First-principles data

orthorhombic Na2RbBO3 (Pmmn, #59), Ba_Rb defect, in the growth that favours it most by r²SCAN with HSE06 band edges (remark: further charges may be stable) -> formation energy with Fermi level at valence band top (charge +1) -2.36 eV
monoclinic AuPdY2 (P2_1/m, #11) by r²SCAN -> volume 23.1 Å³/atom
monoclinic YSb2 (C2/m, #12) by r²SCAN+rVV10 -> volume 27.6 Å³/atom
rhombohedral AlCu2Ca (R-3m, #166) by r²SCAN -> mean energy of a set of vacancies 1.09 eV
hexagonal NiCo2Mo3 (P-6m2, #187), on the lattice of Mo3Ru2Ni by r²SCAN -> mean distance to the nearest neighbour 2.672 Å, mean distance from the Co site to its 12 nearest neighbours 2.716 Å
tetragonal Ga2Ni9Ta (P4/mmm, #123) by r²SCAN -> log moment slope with log volume 1.32, hydrostatic bulk modulus 216 GPa
cubic Pd4Co3CaO12 (Im-3, #204) by HSE06 -> calculated band gap 0.00 eV
monoclinic C11H9N3O4 (P2_1/m, #11) by r²SCAN+rVV10 shifted to the HSE06 gap -> refractive index at long wavelengths 1.76, electronic permittivity 3.08, refractive index at 589 nm 1.80, birefringence at long wavelengths 0.268, birefringence at 589 nm 0.296, Abbe number 26